Computed values

When CsNaUCl6 in P-31c, No. 163 is calculated with r2SCAN+U, the ΔE_hull is 13 meV per atom and the mass per unit volume is 3.00 g/cm³.
When Na3BiCd2O6 in C2/m is calculated with r²SCAN, the ΔE_hull is 0.0 meV per atom, the energy of cohesion is 3.53 eV per atom, the mass per unit volume is 6.36 g/cm³ and the heat of formation with spin-orbit effects included is -1.432 eV per atom.
We ran r2SCAN+rVV10 on SrMgSe2 in R-3m and found that its ΔE_hull is 56 meV per atom, its energy of cohesion is 4.17 eV per atom and its mass per unit volume is 4.47 g/cm³.
We ran r2SCAN+rVV10 on AsN in C2/m and found that its ΔE_hull is 21 meV per atom, its energy of cohesion is 3.93 eV per atom and its mass per unit volume is 3.18 g/cm³.